1. Al2MnV (P4/mmm): DFT-HSE06 (remark: doubtful) heat of formation -0.23 eV atom⁻¹
2. Sc2TeSe (P-6m2): DFT (LDA) heat of formation -1.49 eV atom⁻¹
3. CoMn2 (Imma): DFT-r2SCAN heat of formation -0.11 eV atom⁻¹
4. Mg2Ge2S3Se (C2/m): DFT-PBEsol heat of formation -0.83 eV atom⁻¹
5. MgLaRhSi2 (I-4m2): r2SCAN+rVV10 heat of formation -0.78 eV atom⁻¹
6. BaNa2GeSSe3 (Cmc21): DFT-PBEsol heat of formation -1.13 eV atom⁻¹
7. Ti3La4O12 (R-3): DFT-r2SCAN heat of formation -3.66 eV atom⁻¹
8. Zn4HgMg3Te8 (P3m1): SevenNet-l3i5 (machine-learned potential) heat of formation -0.57 eV atom⁻¹
9. Sn3Ge3S3TeSe2 (Cm): DFT-r2SCAN heat of formation -0.26 eV atom⁻¹
10. nickel diarsenide (C2/c): DFT (LDA) heat of formation -0.15 eV atom⁻¹
11. Pd3MnTi4 (P4/mmm): RPA@PBEsol (remark: doubtful: it includes the strain energy of another functional's geometry) heat of formation -0.51 eV atom⁻¹
12. AuPtS2 (P2/m): DFT (LDA) heat of formation -0.26 eV atom⁻¹